DFT results

- cubic In3Se4 (space group No. 227): DFT-r2SCAN total spin moment per formula unit 0.00 μB
- hexagonal Sc3Hf3FeBi2 (space group No. 189): DFT-r2SCAN total spin moment per formula unit 3.12 μB
- rhombohedral Sb2TeSe2 (space group No. 160): HSE06+D3 total spin moment per formula unit 0.00 μB
- orthorhombic CaTiO3 (space group Pnma): r2SCAN+U total spin moment per formula unit 0.00 μB
- thiospinel CuRh2S4: optB88-vdW total spin moment per formula unit 0.00 μB
- monoclinic HfTi3O5 (space group No. 8): r2SCAN+U total spin moment per formula unit 0.50 μB
- orthorhombic ScRh3Zn4 (space group No. 63): DFT-r2SCAN total spin moment per formula unit 0.00 μB
- Fe2NiPb (space group P4/mmm): LAK (remark: another spin order may be lower) total spin moment per formula unit 6.24 μB